Calculated properties

- chalcopyrite-type ZnGeP2, CB electrons: HSE06 + spin-orbit coupling max. power factor/τ (Seebeck magnitude ≥ 100 μV/K, T = 300 K) 10 ×10¹⁰ W/(m K² s)
- kaolinite Al2Si2O5(OH)4, CB electrons: HSE06 + spin-orbit coupling (S²σ/τ)_max at T = 300 K 2.9 ×10¹⁰ W/(m K² s), (S²σ/τ)_max at T = 600 K 8.0 ×10¹⁰ W/(m K² s), (S²σ/τ)_max at T = 900 K 15 ×10¹⁰ W/(m K² s)
- hexagonal BaTiO3, holes: HSE06 + spin-orbit coupling (S²σ/τ)_max at T = 300 K 7.9 ×10¹⁰ W/(m K² s), (S²σ/τ)_max at T = 600 K 22 ×10¹⁰ W/(m K² s), (S²σ/τ)_max at T = 900 K 30 ×10¹⁰ W/(m K² s)
- Ba2SrO3 [Fddd], electrons: HSE06 + spin-orbit coupling (S²σ/τ)_max at T = 300 K 11 ×10¹⁰ W/(m K² s), (S²σ/τ)_max at T = 600 K 29 ×10¹⁰ W/(m K² s), (S²σ/τ)_max at T = 900 K 47 ×10¹⁰ W/(m K² s)
- AgPtAsS2 [Cmc21, no. 36], holes: r²SCAN + spin-orbit coupling (remark: The undoped crystal's own electrons and holes change the coefficient by 10 μV/K or more up to 10¹⁸ per cm³ at 300 K, up to 10¹⁹ at 600 K and up to 10²⁰ at 900 K, and the second set's often at heavier doping and lower temperature too. Those values, of which some even have their sign reversed, hang on the gap, and on giving electrons and holes the same relaxation time. r2SCAN usually makes a gap too narrow. HSE06 gives these bands a gap of 0.69 eV) (S²σ/τ)_max at T = 600 K 13 ×10¹⁰ W/(m K² s), (S²σ/τ)_max at T = 900 K 24 ×10¹⁰ W/(m K² s)
- Ag2Mg2TeO6 [C2/m, no. 12], CB electrons: r²SCAN + spin-orbit coupling (S²σ/τ)_max at T = 300 K 3.1 ×10¹⁰ W/(m K² s), (S²σ/τ)_max at T = 600 K 8.6 ×10¹⁰ W/(m K² s), (S²σ/τ)_max at T = 900 K 15 ×10¹⁰ W/(m K² s)
- high-temperature BaSiO3, CB electrons: r²SCAN + spin-orbit coupling (S²σ/τ)_max at T = 300 K 2.8 ×10¹⁰ W/(m K² s), (S²σ/τ)_max at T = 600 K 7.8 ×10¹⁰ W/(m K² s), (S²σ/τ)_max at T = 900 K 14 ×10¹⁰ W/(m K² s)
- Pb2Te3 [C2/c, no. 15], holes: r²SCAN + spin-orbit coupling (remark: The undoped crystal's own electrons and holes change the coefficient by 10 μV/K or more up to 10¹⁸ per cm³ at 300 K, up to 10¹⁹ at 600 K and up to 10²⁰ at 900 K, and the second set's often at heavier doping and lower temperature too. Those values hang on the gap, and on giving electrons and holes the same relaxation time. r2SCAN usually makes a gap too narrow. HSE06 gives these bands a gap of 0.42 eV) (S²σ/τ)_max at T = 300 K 16 ×10¹⁰ W/(m K² s), (S²σ/τ)_max at T = 600 K 37 ×10¹⁰ W/(m K² s), (S²σ/τ)_max at T = 900 K 52 ×10¹⁰ W/(m K² s)
- KHC3O2 [P21/c], electrons: HSE06 + spin-orbit coupling (remark: The electrons are so heavy that they may hop rather than move in bands, which the calculation assumes) (S²σ/τ)_max at T = 300 K 5.8 ×10¹⁰ W/(m K² s), (S²σ/τ)_max at T = 600 K 4.8 ×10¹⁰ W/(m K² s), (S²σ/τ)_max at T = 900 K 3.7 ×10¹⁰ W/(m K² s)
- Dy2O2S [P-3m1, no. 164], holes: r²SCAN + spin-orbit coupling (S²σ/τ)_max at T = 300 K 11 ×10¹⁰ W/(m K² s), (S²σ/τ)_max at T = 600 K 28 ×10¹⁰ W/(m K² s), (S²σ/τ)_max at T = 900 K 42 ×10¹⁰ W/(m K² s)
- HfS3 [Cmcm, no. 63], CB electrons: HSE06 + spin-orbit coupling max. power factor/τ (Seebeck magnitude ≥ 100 μV/K, T = 900 K) 29 ×10¹⁰ W/(m K² s)
- ordered AgAlTe1.5S0.5 [C2, no. 5], CB electrons: HSE06 + spin-orbit coupling max. power factor/τ (Seebeck magnitude ≥ 100 μV/K, T = 600 K) 4.6 ×10¹⁰ W/(m K² s), max. power factor/τ (Seebeck magnitude ≥ 100 μV/K, T = 900 K) 9.9 ×10¹⁰ W/(m K² s)
- CaSeO4 [I41/a], electrons: HSE06 + spin-orbit coupling (S²σ/τ)_max at T = 300 K 2.9 ×10¹⁰ W/(m K² s), (S²σ/τ)_max at T = 600 K 8.0 ×10¹⁰ W/(m K² s), (S²σ/τ)_max at T = 900 K 14 ×10¹⁰ W/(m K² s)
- Y2CrN4 [P21/m], electrons: r²SCAN + spin-orbit coupling (S²σ/τ)_max at T = 300 K 7.4 ×10¹⁰ W/(m K² s), (S²σ/τ)_max at T = 600 K 17 ×10¹⁰ W/(m K² s), (S²σ/τ)_max at T = 900 K 26 ×10¹⁰ W/(m K² s)